First-principles data

## NaAl2GeAs (P3m1), temperature: 300, mass of: Na, mass: 6.9
Boltzmann equation in PET-MAD, on a structure that the potential relaxed and DFT didn't, with Na's mass set to 6.9 results
orientationally averaged κph at room temperature from the BTE with a machine-learned force field and an artificial mass for one element: 5.55 W/(m·K)
largest principal value of the MLIP-BTE lattice thermal conductivity tensor at room temperature after mass substitution on one element: 7.57 W/(m·K)
lowest directional κL at room temperature from the phonon Boltzmann transport equation using a machine-learning interatomic potential, with one element's mass modified: 1.50 W/(m·K)
κ_lat anisotropy (max/min) at room temperature from the phonon BTE using an ML potential, with mass substitution on one element: 5.06
MLIP-BTE mean phonon thermal conductivity κph at room temperature with no isotopic disorder and the atomic mass of one element replaced: 5.66 W/(m·K)
average phonon linewidth-to-frequency ratio at room temperature from the Boltzmann transport equation using a machine-learned potential with the mass of one element altered: 2.45 %

## Ca1 O3 Pt1 (Cmcm), temperature: 300, mass of: Pt, mass: 118.7
Boltzmann equation in PET-MAD, on a structure that the potential relaxed and DFT didn't, with Pt's mass set to 118.7 results
orientationally averaged κph at room temperature from the BTE with a machine-learned force field and an artificial mass for one element: 28.31 W/(m·K)
MLIP-BTE mean phonon thermal conductivity κph at room temperature with no isotopic disorder and the atomic mass of one element replaced: 28.81 W/(m·K)
average phonon linewidth-to-frequency ratio at room temperature from the Boltzmann transport equation using a machine-learned potential with the mass of one element altered: 0.68 %
off-diagonal share of the phonon thermal conductivity at room temperature (BTE, machine-learned force field, mass of one atomic species changed): 0.98 %
Γ_4ph/Γ_total of heat-carrying modes (300 K, MLIP-based BTE, modified mass for one element): 5.4 %
phonon mean free path at 50% cumulative lattice thermal conductivity at room temperature (BTE, machine-learning potential, one element's mass changed): 41.8 nm